First-principles data

PbMgS2(11-20) slab [R-3m], 5.8 Å thick by LDA -> surface electron affinity 4.3 eV